At the DFT (PBEsol) level, tetragonal In2GaAl2As5 (I-4m2) shows a computed band-gap energy of 0.5 eV.
According to r2SCAN+rVV10, monoclinic SeI2Cl6 (C2/c) has an enthalpy of formation of -0.3 eV atom⁻¹.
At the DFT (r2SCAN) level, Pt2Ag4Au5 (C2/m) shows an unscreened intraband plasma energy of 6.25 eV, a minimum unscreened plasma energy over polarizations of 5.59 eV, a plasmonic quality factor −ε1/ε2 at 633 nm of 0.86, a solar-weighted absorptance of an optically thick sample of 28 %, a visible light transmittance of a 10 nm film of 33 % and a width of the hyperbolic frequency range of 0.00 eV.
According to hybrid DFT (HSE06), Ba on Cs's site in Cs2Rb3Br5 (C2/m) has an ε(+/0) − Ev of 4.99 eV and an Ec − ε(+/0) of 0.21 eV.
At the r2SCAN+rVV10 level, monoclinic SnTeSe (C2/m) (at a temperature of 300 K) shows a phonon frequency below which 50% of the heat is carried of 41 cm^-1 and a phonon frequency below which 90% of the heat is carried of 88 cm^-1.
At the DFT-LDA level, tetragonal NbPtAl2 (P4/mmm) (+1.5% uniaxial strain parallel to [001]) shows an electronic DOS in a window of about ±0.2 eV centered on the Fermi energy of 0.451 states/eV per atom and a ⟨vF⟩ of 4.342 10⁵ m/s.
According to optB88-vdW, tetragonal Zr2CoNiSb2 (P-4m2) has a V/N of 19 Å³/atom.
At the hybrid DFT (HSE06) level, β-trigermanium tetranitride (P63/m) shows a V/N of 12 Å³/atom.